DFT results

Task: estimate the r2SCAN+U result for CeTiO3Br [C2/m].
Answer: energy above the convex hull 15 meV/atom and ρ_calc 5.06 g/cc

Task: estimate the r²SCAN result for Bi2In3O8 [C2/m].
Answer: 44 component of the elastic stiffness tensor in Voigt notation 41.7 GPa, 55 component of the elastic stiffness tensor in Voigt notation 41.0 GPa, 66 component of the elastic stiffness tensor in Voigt notation 22.3 GPa, 15 component of the elastic stiffness tensor in Voigt notation 12.7 GPa, 25 component of the elastic stiffness tensor in Voigt notation 5.3 GPa and 35 component of the elastic stiffness tensor in Voigt notation -15.1 GPa

Task: estimate the r²SCAN result for the 237Np Mössbauer spectrum of Na3Mg2NpS6 [C2/m].
Answer: Np isomer shift relative to NpAl2 -21 mm/s

Task: estimate the LDA result for Ag2CdSnTe4 [I-42m].
Answer: minimum optical phonon frequency ω_min at the Γ point (imaginary modes negative) 23.77 cm-1

Q: What does HSE06, on the structure from r2SCANh, of the electrons alone, at long wavelengths give for thortveitite-type Cd2As2O7 [C2/m]?
A: The refractive index n (HSE06) is 1.790 and the HSE06 birefringence is 0.040.

Q: What does r2SCAN+rVV10 give for a random alloy of Pb0.875Ni0.125S [Fm-3m]?
A: The formation enthalpy is -0.6 eV/atom.

Task: estimate the r2SCAN+U result for MnTi2(PO4)3 [R-3c].
Answer: number of electrons in occupied 2p states per O atom 5.0 and O 2p-band center vs. VBM (occupied states) -5.68 eV

Q: What does r2SCAN+rVV10 give for the TiO2(100) (P42/mnm)/AlTaO4(010) interface, fit 4?
A: The work of separation W_sep is 0.981 J/m², the shortest distance across the interface is 1.81 Å and the dipole potential step across the interface is 0.856 eV.

Task: estimate the HSEsol result for Sr2OTe [P4/nmm].
Answer: calculated Eg 1.9 eV

Q: What does AFQMC on the volume (with the RPA's size correction) give for ordered Mg0.75Zn0.25O [I4/mmm]?
A: The AFQMC bulk modulus is 165 GPa, the V0 (AFQMC) is 9.46 Å^3/atom and the ΔV/V (AFQMC − DFT) is 0.6 %.

Q: What does r²SCAN give for VNi6Ga [P4/mmm]?
A: The unsigned quadrupole coupling constant (QCC) of Ga is 1.99 MHz and the position of the highest-frequency peak in the gallium NQR spectrum is 0.995 MHz.

Task: estimate the r²SCAN result for Zr3TiO [Pm-3m].
Answer: DOS at EF 0.80 per eV per atom

Q: What does HSE give for migration of the P_Si–V_Si pair in 4H-SiC (-2 charge state, unpaired electrons: 1) (remark: this method missed its lab check)?
A: The Em in the (0 0 1) plane is 3.58 eV.

Q: What does r2SCAN with HSE06 band edges give for O vacancy in RbBe2P3O10 [C2/c] (site 8f at 0.2 0.12 0.6, in the growth that favours it most) (remark: further charges may be stable)?
A: The formation energy (charge +2, Fermi level at VBM) is -3.01 eV, the formation energy (charge +1, Fermi level at VBM) is -0.56 eV and the formation energy (charge 0, Fermi level at VBM) is 1.64 eV.

Q: What does r²SCAN give for the tetragonal Nb5Ge3(101) surface (Nb-terminated, with Ge beneath)?
A: The direction-averaged surface stress (tensile positive) is 1.3 N/m.

Task: estimate the r²SCAN result for Co4Rh [I4/m].
Answer: net magnetization 1.7 μ_B/atom

Task: estimate the GGA-PBEsol result for RhCu [P4mm] (at the lattice parameters of PtCu).
Answer: phonon-limited basal-plane resistivity at 300 K 18.17 μΩ cm, phonon contribution to the c-axis resistivity at 300 K 27.04 μΩ cm, e-ph coupling constant 0.338 and electron mean free path at 300 K 4.511 nm

Q: What does HSE give for Fr2TcBr6 [Fm-3m]?
A: The calculated Eg is 2.8 eV.

Task: estimate the r²SCAN result for MnAg4Au3 [C2/m].
Answer: average QTAIM charge of Mn 0.81 e, average QTAIM charge of Ag 0.03 e and average QTAIM charge of Au -0.32 e

Task: estimate the r²SCAN result for Na4HgPu3S8 [R-3m].
Answer: net magnetization 0.9 μ_B/atom

Q: What does r2SCAN+U give for cryolite-type Na3TiF6?
A: The average volume per atom is 13 Å^3/atom.

Q: What does r²SCAN give for Sc2MgMn [P4/mmm]?
A: The EFG asymmetry parameter η at the Mn site is 0.00, the unsigned quadrupole coupling constant (QCC) of Mn is 5.57 MHz and the position of the highest-frequency peak in the manganese NQR spectrum is 1.67 MHz.

Task: estimate the r2SCAN+U shifted to the HSE06 gap result for RbFePaO5 [C2/c].
Answer: calculated absorption onset relative to the band gap 0.06 eV, threshold energy for direct absorption of 10 per micrometer 1.95 eV, α at 589 nm (direct transitions only) 18 per μm and ideal solar cell efficiency for a 0.5 μm thick absorber with direct absorption only 27.3 %

Task: estimate the HSE result for PbMgTeO6 [P-31c].
Answer: calculated Eg 1.7 eV